Simulation summary

Crystal; Symmetry; Method; Result
MgCrSF5; #2; r2SCAN+U; cell volume V (Z = 2) 217.3 Å³
SrPd4Au2; I4/mmm; r²SCAN; "cell volume V 256.6 Å³; number of formula units Z 2; volume per atom 18.33 Å³"
Ti2CSn MAX phase; -; PET-MAD-S 1.6 (machine-learned potential); cell volume V (8 atoms) 119.8 Å³
shandite (Ni3Pb2S2); -; AM05; "cell volume V (hexagonal axes, Z = 3) 361.6 Å³; volume per atom 17.22 Å³"